Computed values

Q: What does r²SCAN with spin–orbit coupling give for holes in TaMoN (space group P4/nmm) (remark: The undoped crystal's own electrons and holes change the coefficient by 10 μV/K or more up to 10²¹ per cm³ at 300 K, up to 10²¹ at 600 K and up to 10²¹ at 900 K, and the second set's often at heavier doping and lower temperature too. Those values hang on the overlap, and on giving electrons and holes the same relaxation time. r2SCAN can close a real gap. HSE06 gives these bands no gap)?
A: The thermoelectric power at room temperature and a carrier density of 1e+18 cm⁻³ is 1 μV/K, the thermoelectric power at room temperature and a carrier density of 1e+19 cm⁻³ is 1 μV/K, the thermoelectric power at room temperature and a carrier density of 1e+20 cm⁻³ is 1 μV/K and the thermoelectric power at room temperature and a carrier density of 1e+21 cm⁻³ is 0 μV/K.

Q: What does r2SCAN meta-GGA give for ruthenium diboride (space group Pmmn, orthorhombic) (T/K = 600) (remark: metallic, and in good metals electrons carry most of the heat; by r2SCAN, their part is 26 W/(m K) at 300 K; the lattice part leaves out scattering by electrons, so may be too high)?
A: The phonon thermal conductivity (κ_ph) is 19 W/(m K), the κ_lat without phonon-isotope scattering is 21 W/(m K), the polycrystalline lattice thermal conductivity (100 nm grain size) is 14 W/(m K), the lattice thermal diffusivity is 4.6 mm²/s, the constant-volume volumetric heat capacity ρc_v is 4.09 MJ/(m³ K) and the heat-capacity-weighted anharmonic linewidth-to-frequency ratio in percent is 1.0.

Q: What does r²SCAN+U give for CrGa₃O₆ (space group I-4m2, tetragonal)?
A: The ΔE_f is -2.2 eV/atom.

Task: estimate the r2SCAN meta-GGA result for strontium metatantalate (space group P4/mmm, tetragonal).
Answer: B/G 2.14, longitudinal sound velocity v_L 6.92 km/s, transverse sound velocity 3.71 km/s, Debye-averaged speed of sound 4.15 km/s, Debye temperature 516 K and lower limit of lattice thermal conductivity 1.4 W/(m K)

Task: estimate the r2SCAN meta-GGA result for ZrSrBaS₂Te₂ (space group Cmcm, orthorhombic).
Answer: ΔE_f -2.0 eV/atom

Q: What does r2SCAN meta-GGA give for CuPt₄PdCo₂ (space group P4mm, tetragonal)?
A: The partial DOS of Co 3d states at E_F per eV and Co atom is 1.17, the partial DOS of Pd 4d states at E_F per eV and Pd atom is 0.94, the partial DOS of Pt 5d states at E_F per eV and Pt atom is 0.60 and the partial DOS of Cu 3d states at E_F per eV and Cu atom is 0.31.

Q: What does r2SCAN meta-GGA give for Al₄Pd₂Y₃ (space group C2/m, monoclinic)?
A: The plasma frequency is 2.77 eV, the rms electron group velocity at E_F is 4.07 ×10⁵ m/s, the ρλ is 28.4 ×10⁻¹⁶ Ω m², the smallest intraband plasma frequency is 2.14 eV, the maximum plasma frequency is 3.61 eV and the product of resistivity and electron mean free path along the most favourable axis is 18.6 ×10⁻¹⁶ Ω m².

Task: estimate the HLE17 result for TiAsSe4 (space group P2/m).
Answer: electronic DOS in a window of about ±0.4 eV centered on the Fermi energy 0.470 states/eV per atom